Calculated properties

Compound, Symmetry, Method, Remark, Result
ordered Hf₀.₅Zr₀.₅Cu₂, F4̄3m, HSEsol, -, conventional cell volume 350.1 Å³; number of atoms in the cell 24
copper diselenide (CuSe₂), Pnnm, DFT-PBEsol, -, unit cell volume 113.5 Å³; number of atoms in the cell 6
Hg₄Sb, R3̄m, DFT-PBEsol, -, "conventional cell volume (hexagonal axes, 15 atoms) 362.1 Å³"
MnRuCo₂Si₂, P3̄m1, DFT-PBE, -, cell volume 70.92 Å³; number of formula units Z 1; volume per atom 11.82 Å³
NbPF, Cmmm, DFT-PBEsol, -, unit cell volume (12 atoms) 189.8 Å³
Hf₂Ti₂N₄SO, Amm2, HISS+SOC, -, volume of the unit cell 333.7 Å³; number of formula units Z 2
manganese germanium nitride (MnGeN₂), P6₃/mmc, DFT-r2SCAN, -, conventional cell volume 85.67 Å³; number of atoms in the cell 8
body-centered tetragonal tin, I4/mmm, r2SCAN+rVV10, -, conventional cell volume 53.30 Å³; number of atoms in the cell 2; volume per atom 26.65 Å³
BeCd3Te4, P3m1, PET-OMAD-S+D3(BJ) (machine-learned potential), -, unit cell volume 239.6 Å³; number of formula units Z 1
NiCoSi₂, P4/mmm, DFT (LDA), -, cell volume 41.82 Å³; number of formula units Z 1; volume per atom 10.45 Å³
Rb₂SbSeCl₅, I4mm, DFT-PBEsol, -, conventional cell volume (Z = 2) 529.7 Å³
YAlN2, R-3m, DFT-PBEsol, -, unit-cell volume (hexagonal axes) 135.3 Å³; number of formula units Z 3
Ca₄PuSe₅, I4/mmm, r2SCAN+rVV10, -, unit cell volume (Z = 2) 516.4 Å³
Ga2Te3, Imm2, CHGNet 0.3.0 (machine-learned potential), -, volume of the unit cell 316.5 Å³; number of formula units Z 2
NbW2, I4/mmm, rev-vdW-DF2, -, unit cell volume (Z = 2) 99.40 Å³
Sc₄ZrPt₅, P4/mmm, DFT-r2SCAN, -, volume of the conventional unit cell 178.9 Å³; number of formula units Z 1; volume per atom 17.89 Å³
Nb3CoAl3Si2, P-62m, SG4, -, conventional cell volume (Z = 1) 130.0 Å³
ordered Cd₀.₇₅Zn₀.₂₅S, P3m1, Stillinger-Weber (force field), -, unit cell volume 187.4 Å³; number of atoms in the cell 8; volume per atom 23.43 Å³
CaMgLaAg, F4̄3m, DFT-PBEsol, -, unit cell volume (Z = 4) 436.5 Å³
BaCd3O4, Cmmm, DFT-HSE06, -, volume of the unit cell 290.3 Å³; number of atoms in the cell 16
filled skutterudite LaRu₄Sb₁₂, -, PET-OMat-S (machine-learned potential), -, unit-cell volume 826.7 Å³; number of atoms in the cell 34
TiRuNiAl, F4̄3m, DFT-HSE06, -, unit-cell volume 210.0 Å³; number of formula units Z 4
NbRuNiAl, P4mm, MACE-MPA-0 (machine-learned potential), -, volume of the unit cell (4 atoms) 57.17 Å³
cadmoselite (cadmium selenide), -, TPSS, -, unit cell volume 119.1 Å³; number of atoms in the cell 4; volume per atom 29.78 Å³
In3Al2As2Sb3, R3m, DFT-PBEsol, -, "unit cell volume (hexagonal axes, 30 atoms) 892.9 Å³; volume per atom 29.76 Å³"
HfSe, Fm3̄m, DFT-r2SCAN, -, conventional cell volume 157.7 Å³; number of formula units Z 4
InGaSe2, P3m1, vdW-DF-cx, -, cell volume V 222.2 Å³; number of formula units Z 2
Mg₆Si₂NF, Fm3̄m, TPSS, -, volume of the unit cell (Z = 4) 631.6 Å³
GeFe₂O₄, I4̄2m, DFT-PBE, not the ground state, conventional cell volume 186.7 Å³; number of atoms in the cell 14
BAlN₂, Cm, SevenNet-0 (machine-learned potential), -, cell volume (Z = 4) 131.4 Å³
AuCd-type MoIr, -, DFT-r2SCAN, -, cell volume 58.92 Å³; number of formula units Z 2; volume per atom 14.73 Å³
cuprite (cuprous oxide), -, r2SCAN+D4, -, unit-cell volume (6 atoms) 76.28 Å³